1. Pt5GaP in P4/mmm: DFT-r2SCAN N(EF) 0.14 per eV per atom
2. SnNb4B2P in P-6m2: DFT-r2SCAN N(EF) 0.37 per eV per atom
3. PtRuNiTi in Pmmm: DFT-r2SCAN N(EF) 0.86 per eV per atom
4. GaSc2Te in Cmcm: DFT-r2SCAN N(EF) 0.69 per eV per atom
5. Pt4Mg3B3 in I-43d: DFT-r2SCAN N(EF) 0.12 per eV per atom
6. RhSr4I3 in P2/c: r2SCAN+rVV10 N(EF) 0.36 per eV per atom
7. In7Ni4Ca3 in C2/m: DFT-r2SCAN N(EF) 0.48 per eV per atom
8. V3Rh4Pd in Pmma: DFT-r2SCAN N(EF) 0.63 per eV per atom
9. ScFeGa5 in P4/mmm: DFT-r2SCAN N(EF) 0.26 per eV per atom
10. CoY3La in C2/m: DFT-r2SCAN N(EF) 0.82 per eV per atom
11. Ni3La2 in Immm: DFT-r2SCAN N(EF) 0.53 per eV per atom
12. Ca2PdAuAs2 in P-6m2: DFT-r2SCAN N(EF) 0.21 per eV per atom